[r2SCAN meta-GGA] NaGeNbO5 (space group P21/c): vibrational entropy (50 K) = 10.4 J/(mol K), vibrational entropy (100 K) = 40.8 J/(mol K), vibrational entropy (200 K) = 104.8 J/(mol K), vibrational entropy (298 K) = 159.2 J/(mol K), vibrational entropy (600 K) = 276.8 J/(mol K), vibrational entropy (1000 K) = 373.6 J/(mol K)
[r2SCAN meta-GGA] Hf6IrAs2 (space group P-62m): energy above hull = 34 meV/atom, cohesive energy = 6.51 eV/atom, states at Fermi level = 0.51 per eV per atom, unenhanced Sommerfeld coefficient = 10.89 mJ/(mol K²), density = 13.49 g/cm³, formation energy with spin-orbit coupling = -0.843 eV/atom
[self-consistent phonons (a learned potential corrected by r2SCAN, on DFT's structure as the potential relaxed it when warm)] Cs2Cd2InAlTe6 (space group C2/c), temperature: 300: lowest static frequency in the superlattice at 300 K by SCPH in a potential corrected to r2SCAN = 14 cm⁻¹, static frequency of the softest mode that doubles the cell at 300 K by SCPH in a potential corrected to r2SCAN = 19 cm⁻¹, static frequency of the lowest optical mode at Γ at 300 K by SCPH in a potential corrected to r2SCAN = 14 cm⁻¹, anharmonicity σ, with zero-point motion, at 300 K by SCPH in a potential corrected to r2SCAN = 0.25, vibrational free energy at 300 K by SCPH in a potential corrected to r2SCAN = -72.2 meV per atom, vibrational entropy at 300 K by SCPH in a potential corrected to r2SCAN = 586 J/(mol K)
[r2SCAN meta-GGA] LaRu2GeC (space group Cmcm): energy above hull = 0.0 meV/atom, cohesive energy = 6.12 eV/atom, states at Fermi level = 0.52 per eV per atom, unenhanced Sommerfeld coefficient = 6.05 mJ/(mol K²), density = 8.50 g/cm³
[r2SCAN meta-GGA] MnRuPdGa (space group F-43m): energy above hull = 43 meV/atom, cohesive energy = 4.55 eV/atom, states at Fermi level = 0.54 per eV per atom, unenhanced Sommerfeld coefficient = 5.12 mJ/(mol K²), density = 9.89 g/cm³
[r2SCAN meta-GGA] La12Rh6In (space group Im-3): energy above hull = 19 meV/atom, cohesive energy = 4.96 eV/atom, states at Fermi level = 0.93 per eV per atom, unenhanced Sommerfeld coefficient = 41.8 mJ/(mol K²), density = 7.14 g/cm³
[r2SCAN+rVV10] Ni2IrTe6 (space group P-31m): energy above hull = 2 meV/atom, cohesive energy = 3.88 eV/atom, states at Fermi level = 0.37 per eV per atom, unenhanced Sommerfeld coefficient = 7.83 mJ/(mol K²), density = 8.46 g/cm³, formation energy with spin-orbit coupling = -0.269 eV/atom
[r2SCAN meta-GGA] Y5Sc (space group P-62m): energy above hull = 20 meV/atom, cohesive energy = 4.09 eV/atom, states at Fermi level = 0.76 per eV per atom, unenhanced Sommerfeld coefficient = 10.80 mJ/(mol K²), density = 4.21 g/cm³
[r2SCAN meta-GGA] HfTa2Ir9 (space group P4/mmm): energy above hull = 0.0 meV/atom, cohesive energy = 8.00 eV/atom, states at Fermi level = 0.40 per eV per atom, unenhanced Sommerfeld coefficient = 11.3 mJ/(mol K²), density = 20.98 g/cm³, formation energy with spin-orbit coupling = -0.792 eV/atom
[r2SCAN meta-GGA] VCrP (space group Ima2): energy above hull = 15 meV/atom, cohesive energy = 4.49 eV/atom, states at Fermi level = 0.56 per eV per atom, unenhanced Sommerfeld coefficient = 3.96 mJ/(mol K²), density = 6.23 g/cm³
[PBEsol+DMFT] NbAl2 (space group Cmmm): electronic heat capacity coefficient γ = 3.471 mJ/(mol K²)
[r2SCAN meta-GGA] Na6PbO5 (space group I4mm): isochoric heat capacity (50 K) = 44 J/(mol K), isochoric heat capacity (100 K) = 130 J/(mol K), isochoric heat capacity (200 K) = 223 J/(mol K), isochoric heat capacity (298 K) = 259 J/(mol K), isochoric heat capacity (600 K) = 288 J/(mol K), isochoric heat capacity (1000 K) = 295 J/(mol K)